Calculated properties

Na2CdZnSb2 (Pmn2_1, orthorhombic) by DFT (PBE) -> unit cell volume (12 atoms) 313.3 Å³
In3SnO6 (R-3) by r2SCAN meta-GGA -> conventional cell volume (hexagonal axes) 810.0 Å³, number of atoms in the cell 60
Cs2AgF4 (Cmce) by optB86b-vdW -> unit cell volume (Z = 4) 588.0 Å³
MgGeO3 (Cm, monoclinic) by SevenNet-l3i5 (machine-learned potential) -> conventional cell volume (20 atoms) 226.0 Å³, volume per atom 11.30 Å³
zinc-blende LiF (F-43m, cubic) by r2SCAN+U -> cell volume V (8 atoms) 78.96 Å³
CsGaSnTe4 (C2, monoclinic) by r2SCAN+rVV10 -> conventional cell volume (Z = 2) 569.2 Å³
Sr2GdBiO6 (P21/c) by r2SCAN meta-GGA -> volume of the conventional unit cell 302.4 Å³, number of formula units Z 2
Ag3VSe4 (P-43m) by r2SCAN meta-GGA -> cell volume V 234.2 Å³, number of formula units Z 1, volume per atom 29.27 Å³
Na4RaP2 (R-3m, rhombohedral) by optB88-vdW -> unit cell volume (hexagonal axes, 21 atoms) 548.0 Å³, volume per atom 26.09 Å³
CoWP (Pnma, orthorhombic) by PET-OMat-S (machine-learned potential) -> unit cell volume 146.7 Å³, number of atoms in the cell 12, volume per atom 12.23 Å³
InTe-I by r2SCAN meta-GGA -> cell volume V 533.4 Å³, number of atoms in the cell 16
CsCl-type RuTi by optB88-vdW -> unit cell volume (Z = 1) 29.12 Å³
Na2Cd3Pb (P6_3/mmc, hexagonal) by r2SCAN meta-GGA -> cell volume V 313.1 Å³, number of formula units Z 2, volume per atom 26.09 Å³
Rb4RhO4 (C2/m, monoclinic) by r2SCAN+rVV10 -> conventional cell volume (Z = 2) 368.8 Å³
MgZnO2 (Pmc2_1, orthorhombic) by rigid-ion Morse (force field) -> unit cell volume 94.80 Å³, number of atoms in the cell 8
Pt7Ge (Fm-3m, cubic) by PET-OMat-S (machine-learned potential) -> unit cell volume (Z = 4) 498.9 Å³, volume per atom 15.59 Å³
LiLu2NbO6 (P2_1, monoclinic) by HSE06 hybrid DFT -> conventional cell volume 241.0 Å³, number of atoms in the cell 20
Sc2AgIn (Fm-3m) by r2SCAN meta-GGA -> volume of the conventional unit cell (Z = 4) 340.5 Å³
TaV2Sb (P4_2/mmc, tetragonal) by r2SCAN meta-GGA -> cell volume V (Z = 2) 129.2 Å³, volume per atom 16.15 Å³
orthorhombic Cu2ZnSiS4 by rev-vdW-DF2 -> volume of the unit cell (16 atoms) 289.8 Å³, volume per atom 18.11 Å³
1T-SiTe2 (P-3m1, trigonal) by r2SCAN+rVV10 -> cell volume 83.73 Å³, number of atoms in the cell 3
Ti2AgAl3 (Cmmm, orthorhombic) by DFT-LDA -> unit cell volume (Z = 2) 184.0 Å³, volume per atom 15.33 Å³
NbGe2 (Fddd, orthorhombic) by r2SCAN meta-GGA -> unit cell volume (Z = 8) 391.5 Å³
Pt3HgO6 (Cmmm) by DFT (PBEsol) -> volume of the conventional unit cell (20 atoms) 237.4 Å³